According to r2SCAN with HSE06 band edges, Li on Sr's site in BaSr2O3 (Immm) (in the growth that favours it most) (remark: further charges may be stable) has an E_form (EF at midgap) of 0.28 eV.
At the r2SCAN with HSE06 band edges level, H at an interstitial site (Hᵢ) in Ba₂WO₃F₄ (Cc) (in the growth environment that most promotes this defect) shows an E_form (EF at midgap) of -0.19 eV.
At the r2SCAN with HSE06 band edges level, cerium on the copper site in Cu₂TiSe₃ (#12) (site 4i at 0.04 0 0.16, in the growth that favours it most) (remark: further charges may be stable) shows an E_form (EF at midgap) of 1.67 eV.
At the r2SCAN with HSE06 band edges level, N on S's site in hexagonal Y2O2S (P-3m1) (in the growth that favours it most) shows an E_form (EF at midgap) of 1.96 eV.